First-principles data

Task: estimate the rVV10 result for Hg substituting for Tl in SrTl2O2 in R-3m (1 in 14).
Answer: calculated largest gap near E_F 1.125 eV and calculated HOMO-LUMO gap 0.101 eV

Q: What does r²SCAN give for monoclinic ZnAl2Se2S2 in C2 (at 600 K)?
A: The lattice contribution to the thermal conductivity parallel to a is 4.4 W/(m·K), the κ_L along b is 5.7 W/(m·K) and the lattice part of the thermal conductivity along c is 4.8 W/(m·K).

Q: What does r2SCAN+D3(BJ) give for a sheet of Sn2TeSe6 in C2/m (2 layers)?
A: The cleavage energy E_cl is 0.31 J/m2.

Task: estimate the HSE06 + spin-orbit coupling result for conduction electrons in Fe2P-type Pd2Ge.
Answer: thermoelectric power at 900 K and a carrier density of 1e+18 cm⁻³ 8 uV/K, thermoelectric power at 900 K and a carrier density of 1e+19 cm⁻³ 8 uV/K, thermoelectric power at 900 K and a carrier density of 1e+20 cm⁻³ 8 uV/K and thermoelectric power at 900 K and a carrier density of 1e+21 cm⁻³ 7 uV/K

Q: What does r²SCAN give for TaMoFe4 in F-43m?
A: The reflectance at 450 nm is 60 %, the reflectance at 550 nm is 60 %, the reflectance at 633 nm is 60 % and the reflectance at 650 nm is 60 %.

Q: What does r²SCAN give for hexagonal LaTeF in P63/mmc?
A: The first-neighbor distance r(La–F) is 2.49 Å and the first-neighbor distance r(La–Te) is 3.37 Å.

Task: estimate the r²SCAN result for Y5Si3 in P63/mcm.
Answer: r2SCAN λ⟨ω²⟩ with spin-orbit correction where applied 106 meV² and ω_log 13.3 meV

Q: What does r2SCAN shifted to the HSE06 gap give for tetragonal RbKCl2F8 in I-4?
A: The ordinary index n_o at 589 nm (E ⊥ c) is 1.80 and the n_c(589 nm) is 1.37.

Task: estimate the r²SCAN result for monoclinic samarium iridium oxide (Sm3IrO7) in Pm.
Answer: b-axis hole mass m_h,b 4.0 m_e, m_h* normal to the bc plane 7.6 m_e and hole effective mass along [001] 12 m_e

Q: What does r²SCAN give for tetragonal hafnium nickel phosphide (HfNi5P) in P4/mmm?
A: The density of states at the Fermi level is 0.53 per eV per atom.

Task: estimate the r²SCAN result for monoclinic bismuth iridium oxide (BiIrO4) in P21/c.
Answer: density of states at the Fermi level with spin-orbit coupling 0.48 per eV per atom

Q: What does PBEsol give for tetragonal Mg-Zr-Zn compound MgZrZn in P4/nmm?
A: The DOS near E_F (about ±0.2 eV) is 0.565 states/eV per atom.

Q: What does r2SCAN+U give for Fe2MoO4 in C2/m (at 600 K)?
A: The phonon frequency at which cumulative κ_lat reaches 50% of the total is 74 cm^-1 and the phonon frequency at which cumulative κ_lat reaches 90% of the total is 159 cm^-1.

Task: estimate the r²SCAN result for rhombohedral BaRu(BO3)2 in R-3c.
Answer: V/N 12.4 Å³/atom

Q: What does r²SCAN give for monoclinic Sr-Pd-Au compound Sr3Pd3Au in C2/m?
A: The density of states at the Fermi level with spin-orbit coupling is 0.31 per eV per atom.

Q: What does r²SCAN give for CaPt2Al2 in I4/mmm?
A: The reflectance at 450 nm is 57 %, the reflectance at 550 nm is 73 %, the reflectance at 633 nm is 75 % and the reflectance at 650 nm is 74 %.

Task: estimate the HSE06 result for cubic cesium rubidium cobalt oxide (Cs2RbCoO6) in Fm-3m.
Answer: calculated electronic band gap 1.01 eV

Q: What does HSE06 give for Zn2AsI in I-42d?
A: The calculated electronic band gap is 2.30 eV.

Q: What does r2SCAN+rVV10 give for Ba2MgPd2Al in Ibam?
A: The shear modulus is 10.5 GPa, the Young's modulus E is 27.0 GPa, the Poisson ratio is 0.28, the density is 5.41 g/cm³, the bulk modulus is 17.0 GPa and the universal anisotropic index is 2.5.

Task: estimate the r2SCAN+rVV10 with HSE06 band edges result for the monoclinic CuAl(11-2)/rhombohedral RbSmSe2(10-14) interface (remark: this method failed a lab check: a barrier's change between two metals on one substrate; 4f levels left out).
Answer: electron barrier height 0.79 eV and hole barrier height 1.72 eV

Q: What does r²SCAN give for La3Zr2TaN6 in C2/m?
A: The B_0 is 198 GPa.

Task: estimate the LDA result for orthorhombic V-Cu-Ag compound V3CuAg in Cmcm (remark: doubtful: it includes the strain energy of another functional's geometry).
Answer: E_form 0.13 eV/atom

Task: estimate the r²SCAN result for Zr3Ru4In in R-3m.
Answer: interband part of Im ε(ω) at a photon energy of 0.5 eV 32, interband part of Im ε(ω) at a photon energy of 0.75 eV 17, interband part of Im ε(ω) at a photon energy of 1 eV 19, interband part of Im ε(ω) at a photon energy of 1.25 eV 25, interband part of Im ε(ω) at a photon energy of 1.5 eV 28 and interband part of Im ε(ω) at a photon energy of 2 eV 20

Q: What does r2SCAN+rVV10 with HSE06 band edges give for the point defect Mg_Al in triclinic barium yttrium aluminum selenide (Ba2YAlSe5) in P-1 (in the growth that favours it most) (remark: further charges may be stable)?
A: The E_f(q = +1, E_F = E_VBM) is 1.29 eV, the E_f(q = 0, E_F = E_VBM) is 0.91 eV and the E_f(q = -1, E_F = E_VBM) is 1.59 eV.

Q: What does r2SCAN+rVV10 with HSE06 band edges give for Al on Si's site in Cu2HgSiTe3Se in Cm (in the growth that favours it most)?
A: The E_f(q = 0, E_F = E_VBM) is 0.71 eV and the E_f(q = -1, E_F = E_VBM) is 0.73 eV.

Task: estimate the r2SCAN+U+rVV10 result for KMn2SnBr8 in P-3.
Answer: E_form -1.12 eV/atom

Q: What does r2SCAN+U+rVV10 give for NH4NiPO4·H2O in Pmn21?
A: The electron effective mass along c is 23 m_e.

Q: What does r²SCAN give for Sr3LaMg4 in P4/mmm?
A: The mean atoms-in-molecules (AIM) basin volume for Sr is 25.5 Å³, the mean atoms-in-molecules (AIM) basin volume for La is 34.8 Å³ and the mean atoms-in-molecules (AIM) basin volume for Mg is 43.3 Å³.

Task: estimate the r²SCAN result for ScPd4Ga2Al in R-3m.
Answer: mean atoms-in-molecules (AIM) basin volume for Sc 10.0 Å³, mean atoms-in-molecules (AIM) basin volume for Pd 19.4 Å³, mean atoms-in-molecules (AIM) basin volume for Ga 13.6 Å³ and mean atoms-in-molecules (AIM) basin volume for Al 6.6 Å³

Task: estimate the r²SCAN result for Rh3IrAl4 in Pmmm.
Answer: interband part of Im ε(ω) at a photon energy of 3 eV 12 and interband part of Im ε(ω) at a photon energy of 5 eV 5.6

Q: What does r²SCAN give for the (001) surface of TaIrSi in Pnma (ending in Ir over Si)?
A: The surface energy is 2.95 J/m2.

Q: What does r2SCAN+rVV10 give for InSe monolayer supported on Cu(111)?
A: The unrelaxed work of separation W_sep is 0.865 J/m2, the interlayer spacing at the contact is 2.30 Å, the contact work function is 4.71 eV and the vacuum-level shift ΔE_vac upon sheet adsorption is -0.307 eV.